First-principles data

crystal, symmetry, functional, result
orthorhombic Mg2VO3, Immm, r2SCAN+U shifted to the HSE06 gap, direct absorption onset at α = 1 μm⁻¹ 4.52 eV; computed offset of the absorption onset above the band gap 1.26 eV; direct absorption onset at α = 10 μm⁻¹ 4.94 eV; direct absorption coefficient at 589 nm 0.00 per μm; ideal solar conversion efficiency of a 0.5 micron thick PV cell without phonon-assisted absorption 0.1 %
cubic In3AlSb4, P-43m, r2SCAN+rVV10, shear elastic modulus 24.5 GPa; E-modulus 62.8 GPa; Poisson's ratio 0.28; mass per unit volume 5.37 g/cc; K 48.6 GPa; universal anisotropy factor AU 0.56
tetragonal Hf2NbSn, P4/mmm, DFT-r2SCAN, elastic modulus c11 170 GPa; elastic modulus c12 121 GPa; elastic modulus c13 88.6 GPa; elastic modulus c33 194 GPa; elastic modulus c44 77.2 GPa; elastic modulus c66 67.3 GPa
tetragonal ErW(CN)8·4H2O, P4/nmm, r2SCAN+rVV10, ⟨V_Bader⟩(Er) 12.5 Å^3; ⟨V_Bader⟩(W) 10.2 Å^3; ⟨V_Bader⟩(C) 10.2 Å^3; ⟨V_Bader⟩(O) 18.1 Å^3; ⟨V_Bader⟩(N) 21.1 Å^3; ⟨V_Bader⟩(H) 1.9 Å^3